DFT results

- CoAg (P21/m): MACE-MPA-0 (machine-learned potential) (remark: doubtful) bulk modulus B 117 GPa
- trigonal Sm2O2Se (P-3m1, #164), n-type carriers: r2SCAN + SOC Seebeck coefficient (1e+18 cm⁻³ doping, 900 K) -637 μV K⁻¹, Seebeck coefficient (1e+19 cm⁻³ doping, 900 K) -439 μV K⁻¹, Seebeck coefficient (1e+20 cm⁻³ doping, 900 K) -247 μV K⁻¹, Seebeck coefficient (1e+21 cm⁻³ doping, 900 K) -94 μV K⁻¹
- monoclinic Mg2VNi3Bi3 (Cc, #9): HSE06 calculated smallest direct band-gap energy Eg,dir 0.26 eV, calculated energy gap including spin-orbit interaction 0.12 eV
- tetragonal Ti3Te2 (I4/mmm, #139), constrained to the Hf3Te2 lattice: rVV10 min. optical phonon freq. at Γ (imag. as negative) 48.62 cm⁻¹
- rhombohedral AgVCl6 (R-3, #148): r²SCAN r2SCAN band gap without spin-orbit coupling 0.55 eV
- orthorhombic RbHo2Cu3S5 (Cmcm, #63): r²SCAN average Bader volume per Rb atom 25.2 Å3, average Bader volume per Ho atom 14.6 Å3, average Bader volume per Cu atom 13.9 Å3, average Bader volume per S atom 25.5 Å3
- orthorhombic MgHf2O5 (Cmcm, #63), holes in the valence band: HSE06 + SOC Seebeck coefficient (1e+18 cm⁻³ doping, 300 K) 620 μV K⁻¹, Seebeck coefficient (1e+19 cm⁻³ doping, 300 K) 422 μV K⁻¹, Seebeck coefficient (1e+20 cm⁻³ doping, 300 K) 231 μV K⁻¹, Seebeck coefficient (1e+21 cm⁻³ doping, 300 K) 77 μV K⁻¹
- hexagonal FrVI3 (P63/mmc, #194): HSE06 calculated band gap 3.7 eV
- Mn5B6 (Cmmm): r²SCAN mean phonon frequency ⟨ω⟩ for Mn atoms 264 cm⁻¹, mean phonon frequency ⟨ω⟩ for B atoms 599 cm⁻¹
- monoclinic InGaAl4P2As4 (Cm, #8), ε_biax = +1% in the (100) plane: GGA-PBEsol min. optical phonon freq. at Γ (imag. as negative) 64.81 cm⁻¹, mean high-frequency relative permittivity 10.26, directionally averaged long-wavelength refractive index 3.203
- monoclinic Zr2GaO (Cm, #8): r²SCAN electronic DOS in a window of about ±0.4 eV centered on the Fermi energy 0.646 states/eV per atom, ω_max(Γ) of the simulation cell 448.6 cm⁻¹
- Sr6GaN5 (P63/mcm), (10-11) surface, ending in GaN over Sr, from the bulk band edges: r²SCAN surface electron affinity χ 2.2 eV
- La3Rh2Au2Ge4 (Immm): r²SCAN La 5d orbital occupancy per atom 2.1, La 5d-band center vs. EF (occupied states) -2.55 eV, La 4f orbital occupancy per atom 0.2, La 4f-band center vs. EF (occupied states) -2.03 eV, Rh 4d orbital occupancy per atom 8.3, Rh 4d-band center vs. EF (occupied states) -2.95 eV
- Cs2NaErF6 double perovskite, n-type carriers: HSE06 Seebeck coefficient (1e+18 cm⁻³ doping, 600 K) -481 μV K⁻¹, Seebeck coefficient (1e+19 cm⁻³ doping, 600 K) -285 μV K⁻¹, Seebeck coefficient (1e+20 cm⁻³ doping, 600 K) -115 μV K⁻¹
- InAl2P3 (Cc): r2SCAN+rVV10 heat of formation -0.6 eV atom⁻¹
- rutile SnO2, Mg_{Sn} defect: HSE06 (remark: the host may rearrange around Mg_Sn(+1); shallow levels aren't counted) most positive stable charge state 1 e